DFT results

With PET-OMAD-S (machine-learned potential), we obtain for tetragonal ZnLiKTe2 in I-4m2, tetragonal a lowest optical phonon at the zone centre (negative if imaginary) of 70.05 cm⁻¹, a mean lattice thermal conductivity at 300 K of 1.104 W/(m K), a lattice thermal conductivity across the c axis at 300 K of 1.349 W/(m K), a lattice thermal conductivity along the c axis at 300 K of 0.614 W/(m K) and a mean lattice thermal conductivity at 300 K with a single isotope of each element of 1.128 W/(m K).